DFT results

Calculations on n-type carriers in Bi$_{3}$CuS$_{5}$ [C2/m] with r2SCAN + spin-orbit coupling (remark: The undoped crystal's own electrons and holes change the coefficient by 10 μV/K or more up to 10¹⁹ per cm³ at 300 K, up to 10²⁰ at 600 K and up to 10²⁰ at 900 K, and the second set's often at heavier doping and lower temperature too. Those values hang on the gap, and on giving electrons and holes the same relaxation time. r2SCAN usually makes a gap too narrow. HSE06 gives these bands a gap of 0.38 eV) yield a largest ratio of power factor to scattering time at 900 K with a thermopower of at least 100 μV/K in magnitude of 9.1 ×10¹⁰ W/(m K² s).
Calculations on hole transport in AgHg$_{2}$AlS$_{4}$ [I$\bar{4}$2m] with HSE06 + spin-orbit coupling yield a maximum S²σ/τ at 300 K of 30 ×10¹⁰ W/(m K² s), a maximum S²σ/τ at 600 K of 50 ×10¹⁰ W/(m K² s) and a maximum S²σ/τ at 900 K of 60 ×10¹⁰ W/(m K² s).
Calculations on holes in Sr5Bi3F [I4/mcm] with HSE06 + spin-orbit coupling yield a maximum S²σ/τ at 300 K of 2.2 ×10¹⁰ W/(m K² s), a maximum S²σ/τ at 600 K of 6.4 ×10¹⁰ W/(m K² s) and a maximum S²σ/τ at 900 K of 12 ×10¹⁰ W/(m K² s).
Calculations on hole transport in CuAuS$_{4}$ [P2/c] with HSE06 + spin-orbit coupling yield a largest ratio of power factor to scattering time at 300 K with a thermopower of at least 100 μV/K in magnitude of 7.3 ×10¹⁰ W/(m K² s) and a largest ratio of power factor to scattering time at 600 K with a thermopower of at least 100 μV/K in magnitude of 27 ×10¹⁰ W/(m K² s).
With r2SCAN + spin-orbit coupling, we obtain for hole transport in HfGeTe [P4/nmm] (remark: The undoped crystal's own electrons and holes change the coefficient by 10 μV/K or more up to 10²¹ per cm³ at 300 K, up to 10²¹ at 600 K and up to 10²¹ at 900 K, and the second set's often at heavier doping and lower temperature too. Those values, of which some even have their sign reversed, hang on the overlap, and on giving electrons and holes the same relaxation time. r2SCAN can close a real gap. HSE06 gives these bands no gap) a maximum S²σ/τ at 900 K of 2.5 ×10¹⁰ W/(m K² s).
Calculations on n-type carriers in Ge$_{4}$Se$_{3}$S [P$\bar{1}$] with r2SCAN + spin-orbit coupling (remark: The undoped crystal's own electrons and holes change the coefficient by 10 μV/K or more up to 10¹⁸ per cm³ at 900 K, and the second set's often at heavier doping and lower temperature too. Those values hang on the gap, and on giving electrons and holes the same relaxation time. r2SCAN usually makes a gap too narrow. HSE06 gives these bands a gap of 1.43 eV) yield a maximum S²σ/τ at 300 K of 25 ×10¹⁰ W/(m K² s), a maximum S²σ/τ at 600 K of 58 ×10¹⁰ W/(m K² s) and a maximum S²σ/τ at 900 K of 84 ×10¹⁰ W/(m K² s).
With HSE06 + spin-orbit coupling, we obtain for n-type carriers in Ca$_{4}$TiN$_{4}$ [P$\bar{1}$] a maximum S²σ/τ at 300 K of 3.0 ×10¹⁰ W/(m K² s), a maximum S²σ/τ at 600 K of 8.1 ×10¹⁰ W/(m K² s) and a maximum S²σ/τ at 900 K of 14 ×10¹⁰ W/(m K² s).
With HSE06 + spin-orbit coupling, we obtain for hole transport in ZrP$_{2}$O$_{6}$F$_{2}$ [P$\bar{3}$m1] a maximum S²σ/τ at 300 K of 9.4 ×10¹⁰ W/(m K² s), a maximum S²σ/τ at 600 K of 17 ×10¹⁰ W/(m K² s) and a maximum S²σ/τ at 900 K of 22 ×10¹⁰ W/(m K² s).